{"formula": "Fe3CoPtNi", "sg": "P4mm", "xc": "GGA-PBEsol", "unit-cell volume (Z = 1) [Å³]": 70.63, "volume per atom [Å³]": 11.77}
{"formula": "NiFeCr4S8", "sg": "F-43m", "xc": "GGA-PBEsol", "remark": "not the ground state", "unit cell volume [Å³]": 883.2, "number of atoms in the cell": 56}
{"formula": "NaCuS", "sg": "Cmcm", "xc": "PET-MAD-S 1.6+D3(BJ) (machine-learned potential)", "unit cell volume (12 atoms) [Å³]": 203.6}
{"formula": "Ni4PdAl3", "sg": "P4/mmm", "xc": "r²SCAN", "cell volume V (8 atoms) [Å³]": 95.62, "volume per atom [Å³]": 11.95}
{"formula": "NiPd11Zn4", "sg": "P-42m", "xc": "r²SCAN", "cell volume (Z = 1) [Å³]": 229.0}
{"formula": "trimanganese silicide", "sg": "Pm-3m", "xc": "GGA-PBE", "unit-cell volume [Å³]": 46.34, "number of atoms in the cell": 4}
{"formula": "yttrium oxytungstate", "sg": "C2/c", "xc": "GGA-PBE", "cell volume V (Z = 4) [Å³]": 474.1, "volume per atom [Å³]": 13.17}
{"formula": "InGaSe2Te2", "sg": "P1", "xc": "GGA-PBEsol", "unit cell volume [Å³]": 338.5, "number of formula units Z": 2}
{"formula": "aluminium thiophosphate", "sg": "I-4", "xc": "HSE", "unit cell volume [Å³]": 277.1, "number of formula units Z": 2}
{"formula": "Ti2ZnAl3", "sg": "P6_3/mmc", "xc": "HSE", "unit cell volume (Z = 2) [Å³]": 186.0}
{"formula": "rock-salt PbTe", "sg": "Fm-3m", "xc": "PET-OMAD-S (machine-learned potential)", "volume of the conventional unit cell (8 atoms) [Å³]": 267.2}
{"formula": "Ti3Nb2C4", "sg": "C2/m", "xc": "PET-MAD-S 1.6 (machine-learned potential)", "conventional cell volume [Å³]": 209.8, "number of atoms in the cell": 18}
{"formula": "Sc5HfN4", "sg": "C2/m", "xc": "r²SCAN", "unit cell volume [Å³]": 279.4, "number of atoms in the cell": 20}
{"formula": "PtAg", "sg": "P6_3/mmc", "xc": "GGA-PBEsol", "unit cell volume (Z = 2) [Å³]": 62.51}
{"formula": "GeBi2Te4", "sg": "I-4m2", "xc": "PET-OMat-S (machine-learned potential)", "volume of the conventional unit cell [Å³]": 479.1, "number of formula units Z": 2}
{"formula": "ScFeC2", "sg": "P4/nmm", "xc": "r²SCAN", "conventional cell volume [Å³]": 82.96, "number of formula units Z": 2}
{"formula": "MgCdS2", "sg": "R-3m", "xc": "r²SCAN", "cell volume V (hexagonal axes) [Å³]": 291.1, "number of formula units Z": 3}
{"formula": "YAs3S6", "sg": "P2_1/m", "xc": "r²SCAN+rVV10", "unit cell volume [Å³]": 447.6, "number of formula units Z": 2}
{"formula": "VPd3Ni2SiGe2", "sg": "Pm", "xc": "GGA-PBEsol", "unit cell volume (Z = 1) [Å³]": 121.8}
{"formula": "double perovskite Ba2ScTaO6", "sg": "Fm-3m", "xc": "PET-MAD-S 1.6 (machine-learned potential)", "unit cell volume (Z = 4) [Å³]": 558.9}
{"formula": "CdHgS2", "sg": "P3m1", "xc": "GGA-PBEsol", "volume of the conventional unit cell [Å³]": 201.5, "number of formula units Z": 2}
{"formula": "Fe13CoIr2", "sg": "P4/mmm", "xc": "r²SCAN", "unit cell volume (Z = 1) [Å³]": 194.0, "volume per atom [Å³]": 12.13}
{"formula": "ZrTi2C3", "sg": "P-3m1", "xc": "GGA-PBEsol", "cell volume (Z = 1) [Å³]": 65.09}
{"formula": "C5Si3", "sg": "P3m1", "xc": "rev-vdW-DF2", "conventional cell volume [Å³]": 75.34, "number of formula units Z": 1, "volume per atom [Å³]": 9.418}